First-principles data

At the r2SCAN level, Sr5In2Ga in Pbam shows a density of states at the Fermi level of 0.52 per eV per atom.
According to PET-OMat-S (machine-learned potential), Zn2Si in Immm has a volume per atom of 15.8 Å^3/atom.
At the r2SCAN+rVV10 level, C2H10K4N2OPbSe4 in P-1, triclinic shows an E_f of -0.66 eV per atom.
At the r2SCAN level, LaMg6Cu2 in P4/mmm, tetragonal shows an elastic shear modulus of 18.0 GPa, an elastic modulus (E) of 48.1 GPa, a lateral contraction ratio ν of 0.34, a mass density of 3.49 g/cc, a bulk modulus (K) of 48.9 GPa and an AU of 5.9.
According to r2SCAN, SrPt3In2 in P6/mmm, hexagonal has a mass density of 11.94 g/cc, an average nearest-neighbour interatomic distance of 2.829 Å, a unit-cell edge length a of 5.812 Å, a cell parameter along the c axis of 4.290 Å and an average distance from the In site to its 6 nearest neighbors of 2.723 Å.
At the r2SCAN level, KNaLa2V2O8 in P4/nmm, tetragonal shows a mass density of 5.08 g/cc, an energy relative to competing phases of 38 meV per atom and a cohesive energy per atom of 5.95 eV per atom.
At the LDA level, Zr3AlN in Cmcm (+1% uniaxial strain along [010]) shows a density of states N(E) averaged over approximately EF ± 0.2 eV of 0.651 states/eV per atom, an energy difference ΔE with respect to the unstrained lattice of 0.906 meV per atom and a uniaxial normal stress (compression negative) of 1.593 GPa.
According to r2SCAN+rVV10, cubic K2TeCl6 has a compression modulus of 19 GPa.
At the r2SCAN level, a (1 1 0) slab of HfTiAuCu in P4mm, tetragonal (film thickness 9.3 Å) shows a theoretical VBM–CBM gap of 0.00 eV.
According to r2SCAN, Ta4Nb3Ni6 in R-3m, rhombohedral has an ε1 at 633 nm of -4.3 and a dielectric loss factor ε″ at 633 nm wavelength of 24.
According to HSE06, a Mo substitutional on In in indium-oxygen glass (40 at.% In and 60 at.% O) (remark: this method missed its lab check; a learned potential made the glass) has a standard deviation of the site distribution of vertical levels for the +2 to +3 transition, referenced to the valence band top of 0.12 eV and a standard deviation of the site distribution of vertical levels for the +1 to +2 transition, referenced to the valence band top of 0.26 eV.
At the r2SCAN with HSE06 band edges level, a Nb substitutional on Zr in wurtsalt ZnZrN2 in P3m1, trigonal (remark: further charges may be stable) shows a ZPL position for hole capture by a center of charge 0 of 2.30 eV, a Franck-Condon shift dFC for capture of a hole by a center of charge 0 of 0.52 eV, a mean phonon energy Eph for capture of a hole by the 0 charge state of 69 meV and an emission peak energy for radiative hole capture in charge state 0 of 1.78 eV.
At the r2SCAN+rVV10 level, CsKLi4Sb2 in Pmm2, orthorhombic shows an average net Bader charge per Cs atom of 0.65 e, an average net Bader charge per K atom of 0.77 e, an average net Bader charge per Li atom of 0.85 e and an average net Bader charge per Sb atom of -2.42 e.
According to HSE06, Ni4B2S6O25 in P-3, trigonal has a theoretical minimum direct band gap of 5.72 eV.
At the r2SCAN shifted to the HSE06 gap + SOC level, Cs2NaTlI4 in P2/m, monoclinic shows a refractive index n (λ → ∞) of 1.90, a high-frequency dielectric constant of 3.62, an index of refraction at 589 nm of 1.98, an optical birefringence (λ → ∞) of 0.028, a refractive-index anisotropy at 589 nm of 0.036 and an Abbe coefficient of 16.
At the HSE06 level, Ag vacancy in Ag2BeSnSe4 in I-4 (site 2a at 0 0 0) shows a trap level Et − Ev (0/1-) of 0.06 eV and a trap depth Ec − Et (0/1-) of 1.37 eV.
According to PET-OMAD-S (machine-learned potential), Cs3K2AgSb2 in R-3m, rhombohedral (-4.5% biaxial strain in (0001), no Poisson relaxation) has a softest optical mode frequency at q = 0 (negative if unstable) of 43.62 cm^-1.
According to r2SCAN, AgCu2InSe4 in I-42m (on the lattice of AgCd2InSe4) has a density of states N(E) averaged over approximately EF ± 0.2 eV of 0.906 states/eV per atom.
At the r2SCAN+U level, CaCoF4 in Cmmm, orthorhombic shows a theoretical minimum direct band gap of 4.07 eV.
At the r2SCAN level, monoclinic ZnAs2 (300 K) shows an upper cut-off frequency enclosing 50% of the integrated spectral thermal conductivity κ(ω) for 100 nm grains of 54 cm^-1 and an upper cut-off frequency enclosing 90% of the integrated spectral thermal conductivity κ(ω) for 100 nm grains of 118 cm^-1.
According to AM05, NiAs-type MgTe in P63/mmc (-3% biaxial strain in the (11-20) plane) has an ε(0) of 17.4. When unstrained MgTe (β, wurtzite, P63mc) is measured, the static permittivity is 6.1.
According to r2SCAN+rVV10, La2YP3 in P-3m1, trigonal has an ε1 at 633 nm of 8.3 and a dielectric loss factor ε″ at 633 nm wavelength of 9.2.
According to r2SCAN + SOC, electrons in the conduction band of Mg6HfS8 in Fm-3m, cubic has a thermopower at 600 K for a doping level of 1e+18 cm⁻³ of -728 μV/K, a thermopower at 600 K for a doping level of 1e+19 cm⁻³ of -529 μV/K, a thermopower at 600 K for a doping level of 1e+20 cm⁻³ of -331 μV/K and a thermopower at 600 K for a doping level of 1e+21 cm⁻³ of -135 μV/K.
According to r2SCAN+rVV10, RbAg2CuSe2 in Pnnm has a hole effective mass along [001] of 0.29 mₑ, a hole mass along the a-axis of 2.5 mₑ and a hole effective mass along b of 2.6 mₑ.